DFT results

Within r2SCAN, zinc tantalate (P4₂/mnm, no. 136) is found to have a volume of the conventional unit cell (18 atoms) of 207.4 Å³. Within r2SCAN, Th₃GaN (Pm3̄m, no. 221) is found to have a unit-cell volume of 120.5 Å³, a number of formula units Z of 1 and a volume per atom of 24.09 Å³. MgGa₂ (P6/mmm, no. 191) was studied in PBEsol, where its volume of the conventional unit cell (Z = 1) equals 54.03 Å³ and its volume per atom equals 18.01 Å³. Within r2SCAN, Ag₄Al₃ (R3̄m, no. 166) is found to have a volume of the unit cell (hexagonal axes) of 350.0 Å³ and a number of atoms in the cell of 21. Na₃Ta₂SbO₉ (P3̄m1, no. 164) was studied in SevenNet-l3i5 (machine-learned potential), where its volume of the unit cell (Z = 1) equals 187.8 Å³. 10H-carborundum (P3m1, no. 156) was studied in r2SCAN, where its unit cell volume equals 206.5 Å³ and its number of atoms in the cell equals 20. Within LDA, MgCu2-type Pt₂Y is found to have a conventional cell volume of 430.5 Å³, a number of atoms in the cell of 24 and a volume per atom of 17.94 Å³. Within r2SCAN, Ba2CaO3 (P-3m1) is found to have a unit cell volume of 111.8 Å³ and a number of atoms in the cell of 6. Tl2Se5 (C2/m) was studied in PET-MAD-S 1.6 (machine-learned potential), where its unit cell volume (14 atoms) equals 397.0 Å³. Ga₃Sn₅F₁₉ (I4cm, no. 108) was studied in r2SCAN, where its conventional cell volume equals 1611 Å³ and its number of atoms in the cell equals 108. CaPt₂B₂C (I4/mmm, no. 139) was studied in PET-OMat-S (machine-learned potential), where its conventional cell volume (Z = 2) equals 156.7 Å³. Ni₆InPo₂ (I4mm, no. 107) was studied in r2SCAN, where its unit-cell volume equals 288.7 Å³ and its number of formula units Z equals 2. Sc2PdCu2 (I4/mmm) was studied in BEEF-vdW, where its unit cell volume (10 atoms) equals 167.3 Å³ and its volume per atom equals 16.73 Å³. Be3Bi2P4 (P2) was studied in r2SCAN+rVV10, where its unit cell volume (Z = 8) equals 1467 Å³ and its volume per atom equals 20.37 Å³. ruthenia (P4₂/mnm, no. 136) was studied in r2SCAN, where its unit cell volume (Z = 2) equals 62.34 Å³. FePt6Pd (Pmm2) was studied in PBEsol, where its conventional cell volume (8 atoms) equals 117.7 Å³ and its volume per atom equals 14.71 Å³. Ti2Co2Ag (Immm) was studied in PBEsol, where its cell volume (Z = 2) equals 139.1 Å³. Ta₃Mo₃Pt₂ (R32, no. 155) was studied in HSE06, where its cell volume (hexagonal axes) equals 390.0 Å³ and its number of atoms in the cell equals 24. BaCuGaGe2 (I-4m2) was studied in r2SCAN, where its conventional cell volume equals 211.2 Å³, its number of atoms in the cell equals 10 and its volume per atom equals 21.12 Å³. ZnFeOF₃ (Cc, no. 9) was studied in r2SCAN+U, where its volume of the conventional unit cell equals 271.7 Å³, its number of atoms in the cell equals 24 and its volume per atom equals 11.32 Å³. Within PBEsol, Na₂TaBiS₆ (R3̄, no. 148) is found to have a cell volume V (hexagonal axes, 30 atoms) of 684.2 Å³. Within MACE-MPA-0 (machine-learned potential), AuGe₂ (C2/c, no. 15) is found to have a unit-cell volume (12 atoms) of 231.4 Å³ and a volume per atom of 19.28 Å³. Within rev-vdW-DF2, Sn3S5Se (R3) is found to have a unit-cell volume (hexagonal axes, Z = 3) of 636.4 Å³ and a volume per atom of 23.57 Å³. CuPt₇Au (Imm2, no. 44) was studied in r2SCAN, where its unit cell volume equals 273.6 Å³ and its number of formula units Z equals 2.